[r²SCAN] AgPd2Se3 [P-3m1]: unit-cell volume = 246.1 Å³, number of atoms in the cell = 12, volume per atom = 20.51 Å³
[PET-OMat-S (machine-learned potential)] NiPt7 [Fm-3m]: unit-cell volume = 483.4 Å³, number of formula units Z = 4
[GGA-PBEsol] Fe9ScY2 [R-3m]: unit-cell volume (hexagonal axes, 36 atoms) = 495.6 Å³
[GGA-PBEsol] Al2AsP [Pmc21]: unit-cell volume = 173.2 Å³, number of atoms in the cell = 8, volume per atom = 21.64 Å³
[r²SCAN] CsHgCl [P63/mmc]: unit-cell volume (Z = 2) = 221.2 Å³
[r²SCAN] GeHfO8Pb2 [Pmmm]: unit-cell volume = 150.2 Å³, number of atoms in the cell = 12
[PET-OMat-S (machine-learned potential)] Ti3Se4 [C2/m]: unit-cell volume = 277.7 Å³, number of atoms in the cell = 14, volume per atom = 19.83 Å³
[GGA-PBE] FeNbS4 [Cmmm]: unit-cell volume (Z = 2) = 217.1 Å³, volume per atom = 18.09 Å³
[GGA-PBEsol] OSiTi2 [Cmmm]: unit-cell volume (8 atoms) = 108.2 Å³
[HSE12+SOC] Ge2HgO6Zn [R3]: unit-cell volume (hexagonal axes) = 299.5 Å³, number of formula units Z = 3
[PBEsol+D3(BJ)] As4Ga5P [I-4m2]: unit-cell volume = 430.4 Å³, number of formula units Z = 2
[optB86b-vdW] O4SiZr [R-3m]: unit-cell volume (hexagonal axes, 18 atoms) = 171.2 Å³
[r2SCAN+rVV10] Br3Ce2O [C2/m]: unit-cell volume = 655.9 Å³, number of formula units Z = 4
[r²SCAN] B7Mg13Sn3 [P-3]: unit-cell volume (46 atoms) = 780.6 Å³
[r²SCAN] Cr3S2Te2 [C2/m]: unit-cell volume = 301.7 Å³, number of atoms in the cell = 14
[r²SCAN] Bi2Rh3Te2 [P21/c]: unit-cell volume = 318.8 Å³, number of atoms in the cell = 14
[PET-MAD-S 1.6+D3(BJ) (machine-learned potential)] PbCaF4 [R-3m]: unit-cell volume (hexagonal axes) = 275.4 Å³, number of atoms in the cell = 18, volume per atom = 15.30 Å³
[r2SCAN+rVV10] HgI2O2Pb2 [C2/m]: unit-cell volume = 358.5 Å³, number of atoms in the cell = 14
[rVV10] hcp Cd [P63/mmc]: unit-cell volume = 46.40 Å³, number of atoms in the cell = 2, volume per atom = 23.20 Å³
[GGA-PBEsol] AlN2Sc [I41/amd]: unit-cell volume (16 atoms) = 158.4 Å³, volume per atom = 9.900 Å³
[optB88-vdW] HfSe2SnTe2 [C2/m]: unit-cell volume = 363.9 Å³, number of formula units Z = 2
[GGA-PBEsol] IrMgPtTi [I-4m2]: unit-cell volume (Z = 2) = 118.5 Å³
[optB88-vdW] ScTiAg4Al2 [P4/mmm]: unit-cell volume = 137.9 Å³, number of formula units Z = 1
[r2SCAN+D4] Cl6O2S2 [C2/m]: unit-cell volume = 538.2 Å³, number of formula units Z = 2
[r2SCANh] MoO24Pb8Zr7 [Pm-3m]: unit-cell volume = 565.2 Å³, number of atoms in the cell = 40, volume per atom = 14.13 Å³
[r²SCAN] Mo4V5 [P-3m1]: unit-cell volume (Z = 1) = 127.7 Å³
[rVV10] MoNbS4 [P-6m2]: unit-cell volume = 115.7 Å³, number of atoms in the cell = 6, volume per atom = 19.29 Å³
[r²SCAN] blue gold (AuIn2): unit-cell volume = 283.8 Å³, number of formula units Z = 4
[PET-MAD-S 1.6 (machine-learned potential)] AsClNNa [R3m]: unit-cell volume (hexagonal axes, 12 atoms) = 192.9 Å³
[HSE] TlBiO3 [R3c]: unit-cell volume (hexagonal axes, 30 atoms) = 471.6 Å³
[PET-MAD-S 1.6 (machine-learned potential)] As2Ga6InSb5 [R3m]: unit-cell volume (hexagonal axes, 42 atoms) = 1174 Å³
[r²SCAN] Ti6GeN [R-3m]: unit-cell volume (hexagonal axes, 24 atoms) = 364.8 Å³